formula & symmetry & method & static dielectric constant \\
\hline
Na$_2$TlAgF$_6$ & No. 146 & r2SCAN & 6.1 \\